Calculations on ScAlO3 in R3c with MACE-MPA-0 (machine-learned potential) yield a unit cell volume (hexagonal axes) of 300.6 Å³, a number of formula units Z of 6 and a volume per atom of 10.02 Å³.

With r2SCANh, we obtain for Mg16TcAs7N24 in Pm a unit cell volume (Z = 1) of 581.3 Å³.

With r2SCAN+U, we obtain for Mg7Mo2O10 in C2/m a unit cell volume (76 atoms) of 784.3 Å³ and a volume per atom of 10.32 Å³.

Calculations on Sc2Se3 in P21/m with PET-OMAD-S (machine-learned potential) yield a unit cell volume (Z = 2) of 236.8 Å³.

Calculations on Y3Mg3AuZn2 in P-62m with r²SCAN yield a unit cell volume of 204.2 Å³ and a number of atoms in the cell of 9.

Calculations on Al3N2Sb in I-4m2 with r²SCAN yield a unit cell volume of 188.4 Å³ and a number of formula units Z of 2.

Calculations on BaFe2Se4 in I4/m with SevenNet-0 (machine-learned potential) (remark: not the ground state) yield a unit cell volume of 341.7 Å³ and a number of formula units Z of 2.

Calculations on TiFeCl6 in R3 with rVV10 yield a unit cell volume (hexagonal axes) of 553.9 Å³ and a number of formula units Z of 3.

Calculations on rock-salt PbTe with RPBE yield a unit cell volume (8 atoms) of 292.3 Å³.

With GGA-PBE, we obtain for CrCl3 in Pm-3m a unit cell volume of 104.4 Å³, a number of atoms in the cell of 4 and a volume per atom of 26.09 Å³.

With r²SCAN, we obtain for Pt4Pd6LiCu in I4/mmm a unit cell volume of 345.7 Å³ and a number of atoms in the cell of 24.

Calculations on β-In2Se3 in R-3m with DFT-LDA yield a unit cell volume (hexagonal axes) of 360.4 Å³, a number of formula units Z of 3 and a volume per atom of 24.03 Å³.

With PET-MAD-S 1.6+D3(BJ) (machine-learned potential), we obtain for LiBiWO6 in Imma a unit cell volume of 565.4 Å³, a number of atoms in the cell of 36 and a volume per atom of 15.71 Å³.

With optB86b-vdW, we obtain for SbSeI in Pnma a unit cell volume (Z = 4) of 380.3 Å³.

Calculations on Li2CdSn in F-43m with r²SCAN yield a unit cell volume of 309.9 Å³, a number of atoms in the cell of 16 and a volume per atom of 19.37 Å³.

Calculations on La2ScAlO6 in P-6m2 with SevenNet-0 (machine-learned potential) yield a unit cell volume of 145.6 Å³ and a number of formula units Z of 1.